crystal  space group  functional  result
Rh3GaNa4S8  No. 166  r2SCAN  energy above the hull (EAH) 23 meV/atom; cohesive energy (E_coh) 3.91 eV atom⁻¹; ρ_calc 4.23 g/cm³
WPaCaO6  No. 163  r2SCAN  energy above the hull (EAH) 183 meV/atom; cohesive energy (E_coh) 6.79 eV atom⁻¹; ρ_calc 7.15 g/cm³; formation energy with SOC -3.073 eV atom⁻¹
Rb6TeO6  No. 148  r2SCAN  energy above the hull (EAH) 4 meV/atom; cohesive energy (E_coh) 3.27 eV atom⁻¹; ρ_calc 4.57 g/cm³; formation energy with SOC -1.436 eV atom⁻¹
ordered Cs1.5K0.5HgH4  No. 164  r2SCAN  energy above the hull (EAH) 20 meV/atom; cohesive energy (E_coh) 1.79 eV atom⁻¹; ρ_calc 4.42 g/cm³; formation energy with SOC -0.205 eV atom⁻¹
MgSrSi2P4  No. 82  r2SCAN  energy above the hull (EAH) 85 meV/atom; cohesive energy (E_coh) 3.90 eV atom⁻¹; ρ_calc 2.80 g/cm³
Li3AgPu2S6  C2/m  r2SCAN  energy above the hull (EAH) 7 meV/atom; cohesive energy (E_coh) 4.15 eV atom⁻¹; ρ_calc 5.58 g/cm³; formation energy with SOC -1.507 eV atom⁻¹
RbAuNpS3  Cmcm  r2SCAN+rVV10  energy above the hull (EAH) 0.0 meV/atom; cohesive energy (E_coh) 4.52 eV atom⁻¹; ρ_calc 6.73 g/cm³
Tl2KSbBr6  No. 146  r2SCAN+rVV10  energy above the hull (EAH) 51 meV/atom; cohesive energy (E_coh) 2.75 eV atom⁻¹; ρ_calc 4.81 g/cm³; formation energy with SOC -0.975 eV atom⁻¹
BaCsAsSe4  No. 11  r2SCAN+rVV10  energy above the hull (EAH) 0.0 meV/atom; cohesive energy (E_coh) 3.58 eV atom⁻¹; ρ_calc 4.66 g/cm³
PuNaCsF6  No. 163  r2SCAN+U  energy above the hull (EAH) 59 meV/atom; ρ_calc 4.26 g/cm³
Be2La2SiO7  No. 113  r2SCAN  energy above the hull (EAH) 0.0 meV/atom; cohesive energy (E_coh) 6.73 eV atom⁻¹; ρ_calc 5.11 g/cm³
FrLiMoO4  F-43m  r2SCAN+U  energy above the hull (EAH) 0.0 meV/atom; ρ_calc 4.30 g/cm³; formation energy with SOC -2.225 eV atom⁻¹
ZnFeO3  P-1  r2SCAN+U  energy above the hull (EAH) 107 meV/atom; ρ_calc 5.58 g/cm³
VLiRb2Se4  No. 70  r2SCAN+rVV10  energy above the hull (EAH) 0.0 meV/atom; cohesive energy (E_coh) 3.62 eV atom⁻¹; ρ_calc 3.77 g/cm³
ScCmO3  No. 62  r2SCAN  energy above the hull (EAH) 0.0 meV/atom; cohesive energy (E_coh) 6.98 eV atom⁻¹; ρ_calc 8.80 g/cm³; net magnetic moment 0.00 μB per formula unit; formation energy with SOC -3.695 eV atom⁻¹
Ce2Te5  Cmcm  r2SCAN+rVV10  energy above the hull (EAH) 2 meV/atom; cohesive energy (E_coh) 4.35 eV atom⁻¹; ρ_calc 6.96 g/cm³; formation energy with SOC -1.313 eV atom⁻¹
Zn3ScGaO6  R3m  r2SCAN  energy above the hull (EAH) 24 meV/atom; cohesive energy (E_coh) 4.81 eV atom⁻¹; ρ_calc 5.35 g/cm³
In2HgPbI4  No. 12  r2SCAN+rVV10  energy above the hull (EAH) 26 meV/atom; cohesive energy (E_coh) 2.38 eV atom⁻¹; ρ_calc 6.38 g/cm³; formation energy with SOC -0.463 eV atom⁻¹
LaCuCl4  I41/amd  r2SCAN+rVV10  energy above the hull (EAH) 82 meV/atom; cohesive energy (E_coh) 4.31 eV atom⁻¹; ρ_calc 3.56 g/cm³
SnNpK2Br8  No. 10  r2SCAN+U  energy above the hull (EAH) 94 meV/atom; ρ_calc 3.83 g/cm³
NbZrFeCaO7  No. 15  r2SCAN+U  energy above the hull (EAH) 12 meV/atom; ρ_calc 4.93 g/cm³
CoAsP  No. 4  r2SCAN  energy above the hull (EAH) 30 meV/atom; cohesive energy (E_coh) 4.04 eV atom⁻¹; ρ_calc 6.46 g/cm³
(NH4)2Cu3(PO3F)4  P21/c  r2SCAN+U+rVV10  energy above the hull (EAH) 0.0 meV/atom; ρ_calc 3.12 g/cm³
NiNp3O10  P-1  r2SCAN  energy above the hull (EAH) 0.0 meV/atom; cohesive energy (E_coh) 6.03 eV atom⁻¹; ρ_calc 7.88 g/cm³; formation energy with SOC -2.777 eV atom⁻¹